HSE06 predicts that Mn3Ir4Ga (Pmmm) (-2.4% biaxial strain in the (001) plane) has a calculated VBM–CBM gap of 0.00 eV.

r2SCAN+rVV10 gives CsYCdS₃ (Cmcm) a V/N of 28.2 Å3/atom.